Calculated properties

the study of a defect in HSE06 (with r2SCAN's lattice and size correction) gives a vacant nitrogen site in MgGa₂SiN₄ (#121) a HSE06 defect acceptor level above the VBM of 3.79 eV, a distance of the deepest anion-vacancy transition level from the closest band edge in HSE06 of 0.85 eV and an E_C − E_D (HSE06) of 0.85 eV. the study of a defect in HSE06 (with r2SCAN+rVV10's lattice and size correction) predicts that a copper substitutional on mercury in HgCd₂Se₃ (#9) has a HSE06 defect acceptor level above the VBM of 0.41 eV and a HSE06-calculated depth ΔE of the deepest defect level from the closer of E_c and E_v of 0.41 eV. the study of a defect in HSE06 (with r2SCAN+rVV10's lattice and size correction) predicts that a vanadium substitutional on molybdenum in W₃MoSe₈ (#187) has a HSE06 defect acceptor level above the VBM of 0.17 eV and a HSE06-calculated depth ΔE of the deepest defect level from the closer of E_c and E_v of 0.17 eV.